Q: What does r²SCAN give for Zr4Ag5 [I4/mmm]?
A: The cell volume V is 359.5 Å³, the number of formula units Z is 2 and the volume per atom is 19.97 Å³.

Task: estimate the PBEsol result for trigonal BaLi2MgO8P2 [P-3m1].
Answer: conventional cell volume 165.3 Å³ and number of atoms in the cell 14

Task: estimate the MACE-MPA-0 (machine-learned potential) result for tetragonal Co3Ta [I4/mmm].
Answer: volume of the unit cell (Z = 2) 98.63 Å³

Task: estimate the PBEsol result for trigonal LiNaTe2 [P3m1].
Answer: unit-cell volume 223.8 Å³ and number of formula units Z 2

Q: What does r²SCAN give for LuYGaSbO7 [Imma]?
A: The unit cell volume is 521.4 Å³, the number of atoms in the cell is 44 and the volume per atom is 11.85 Å³.

Q: What does SevenNet-0 (machine-learned potential) give for Cu3AuSn4Sb4 [P-43m]?
A: The cell volume (Z = 1) is 291.9 Å³.

Q: What does r²SCAN give for C15 PrPt2?
A: The unit cell volume is 472.8 Å³ and the number of atoms in the cell is 24.

Task: estimate the MS-PBEl result for BaLaPd2As2 [P-3m1].
Answer: conventional cell volume (Z = 1) 145.7 Å³

Q: What does SevenNet-0 (machine-learned potential) give for tetragonal Au3Nb2 [I4/mmm]?
A: The unit-cell volume (Z = 2) is 179.1 Å³ and the volume per atom is 17.91 Å³.

Q: What does r2SCAN+rVV10 give for vanadium aluminum carbide MAX phase [P63/mmc]?
A: The unit cell volume is 94.08 Å³, the number of formula units Z is 2 and the volume per atom is 11.76 Å³.

Q: What does PBEsol give for trigonal NaRb2Se9Ta3 [P-3m1]?
A: The conventional cell volume is 385.6 Å³, the number of atoms in the cell is 15 and the volume per atom is 25.71 Å³.

Q: What does PET-OMat-S (machine-learned potential) give for rhombohedral Fe6GaIr [R-3m]?
A: The cell volume (hexagonal axes, 24 atoms) is 297.0 Å³.

Task: estimate the PBEsol+D3 result for BaSrSn3O8 [Cm].
Answer: cell volume V (26 atoms) 404.8 Å³

Q: What does PBEsol give for orthorhombic AgAlSTe [I212121]?
A: The volume of the unit cell (16 atoms) is 398.2 Å³.

Q: What does r²SCAN give for cubic AlCa3O [Pm-3m]?
A: The cell volume V is 112.3 Å³ and the number of formula units Z is 1.

Q: What does r2SCAN+D3(BJ) give for monoclinic AlGaInSe3 [Cm]?
A: The unit cell volume is 632.6 Å³ and the number of formula units Z is 4.

Q: What does PBE+D3(BJ) give for AuGaO2 [P3m1]?
A: The unit cell volume is 54.06 Å³ and the number of formula units Z is 1.

Task: estimate the MACE-MPA-0 (machine-learned potential) result for tetragonal carbon dioxide (CO2) [P42/mnm].
Answer: unit cell volume (Z = 2) 55.62 Å³

Task: estimate the HSE06 result for orthorhombic AgCaCuSi2 [F222].
Answer: cell volume V (Z = 4) 356.7 Å³ and volume per atom 17.84 Å³

Q: What does PET-OMAD-S (machine-learned potential) give for orthorhombic Br3CsCu2 [Cmcm]?
A: The cell volume V (24 atoms) is 668.7 Å³.

Q: What does PBEsol give for Ba3SrO4 [Cmmm]?
A: The volume of the unit cell is 315.4 Å³, the number of formula units Z is 2 and the volume per atom is 19.71 Å³.

Task: estimate the r²SCAN result for triclinic AgFe2O4 [P-1].
Answer: volume of the unit cell (7 atoms) 92.19 Å³ and volume per atom 13.17 Å³

Q: What does HSE06 give for tetragonal Al3LaMg4 [P4/mmm]?
A: The unit-cell volume is 192.8 Å³ and the number of atoms in the cell is 8.

Task: estimate the PET-OMat-S (machine-learned potential) result for monoclinic Ge2Si7Sn3 [Cm].
Answer: unit cell volume 582.1 Å³ and number of formula units Z 2

Task: estimate the PET-OMAD-S (machine-learned potential) result for tetragonal silicon diselenide (SiSe2) [I-42d].
Answer: volume of the conventional unit cell (12 atoms) 304.4 Å³

Q: What does r²SCAN give for antiperovskite lithium oxybromide?
A: The unit-cell volume is 61.75 Å³ and the number of atoms in the cell is 5.

Q: What does PBEsol give for rhombohedral AgGaOS [R3m]?
A: The cell volume (hexagonal axes) is 169.3 Å³, the number of atoms in the cell is 12 and the volume per atom is 14.11 Å³.

Task: estimate the LAK result for hexagonal-diamond germanium [P63/mmc].
Answer: cell volume (4 atoms) 97.14 Å³

Task: estimate the r²SCAN result for triclinic As6O24SrTh4 [P1].
Answer: unit-cell volume (35 atoms) 524.6 Å³

Task: estimate the AM05 result for tetragonal N5Sc4Y [I4/mmm].
Answer: unit cell volume 237.9 Å³, number of atoms in the cell 20 and volume per atom 11.90 Å³

Task: estimate the r²SCAN result for orthorhombic magnesium orthogermanate (Mg2GeO4) [Fddd].
Answer: volume of the unit cell (56 atoms) 622.2 Å³ and volume per atom 11.11 Å³

Q: What does r²SCAN give for NdYS3 [Pnma]?
A: The unit cell volume (Z = 4) is 455.6 Å³.